NaLiGa2Te4 [I-4, tetragonal] was studied in PET-MAD-S 1.6 (machine-learned potential), where its cell volume equals 516.0 Å³, its number of atoms in the cell equals 16 and its volume per atom equals 32.25 Å³.

Zn2CdIn3P3Se3 [Cm, monoclinic] was studied in DFT-HSE06, where its cell volume equals 609.7 Å³ and its number of atoms in the cell equals 24.

Within PET-OMAD-S (machine-learned potential), HfMoFe2Sb2 [R3m, rhombohedral] is found to have a cell volume (hexagonal axes) of 309.8 Å³ and a number of formula units Z of 3.

Ta2Nb3 [Fmmm] was studied in DFT-PBEsol, where its cell volume (20 atoms) equals 351.9 Å³.